monoclinic Na<sub>2</sub>Mn(NH<sub>2</sub>)<sub>4</sub> (space group #14), (10-1) slab, outermost layer H, subsurface H (out of NaNH), NH<sub>2</sub> (out of NaN<sub>3</sub>H<sub>3</sub>), H, NaN<sub>2</sub>H (out of NaN<sub>3</sub>H<sub>3</sub>), NaN (out of NaNH) and Mn, from the bulk band edges | r2SCAN | surface ionization energy 3.56 eV
rhombohedral In<sub>2</sub>S<sub>3</sub> (space group #167), (10-11) slab, outermost layer S, subsurface In, from the bulk band edges | HSE06 | surface ionization energy 7.21 eV